Calculated properties

Na3As [Fm-3m] (temperature: 300) was studied in self-consistent phonons (a learned potential corrected by PBEsol, on DFT's structure as the potential relaxed it when warm), where its F_vib(300 K) from SCPH with a PBEsol-corrected MLIP equals -45.2 meV atom⁻¹, its vibrational entropy at 300 K (SCPH, PBEsol-corrected ML potential) equals 159.6 J/(mol K) and its lowest dynamically stable temperature from SCPH with a PBEsol-corrected potential equals 50 K. Experiment gives Na3As (P63/mmc) a standard entropy of 130 J/(mol K) (single crystal, 298.15 K).
TlSe-type thallium indium diselenide (TlInSe2) (temperature: 300) was studied in self-consistent phonons (a learned potential corrected by PBEsol, on DFT's structure as the potential relaxed it when warm), where its F_vib(300 K) from SCPH with a PBEsol-corrected MLIP equals -72.8 meV atom⁻¹, its vibrational entropy at 300 K (SCPH, PBEsol-corrected ML potential) equals 195.2 J/(mol K) and its lowest dynamically stable temperature from SCPH with a PBEsol-corrected potential equals 0.0 K.
Within self-consistent phonons (a learned potential corrected by PBEsol, on DFT's structure as the potential relaxed it when warm), γ-sodium molybdate (Na2MoO4) (temperature: 300) is found to have a F_vib(300 K) from SCPH with a PBEsol-corrected MLIP of 16.9 meV atom⁻¹ and a vibrational entropy at 300 K (SCPH, PBEsol-corrected ML potential) of 182.7 J/(mol K). When Na2MoO4 (Fd-3m) is measured, the standard entropy is 159.5 J/(mol K) (298 K).
Th₂O₂SeS [No. 99] (temperature: 300) was studied in self-consistent phonons (a learned potential corrected by PBEsol, on DFT's structure as the potential relaxed it when warm), where its F_vib(300 K) from SCPH with a PBEsol-corrected MLIP equals -1.1 meV atom⁻¹, its vibrational entropy at 300 K (SCPH, PBEsol-corrected ML potential) equals 169.8 J/(mol K) and its lowest dynamically stable temperature from SCPH with a PBEsol-corrected potential equals 0.0 K.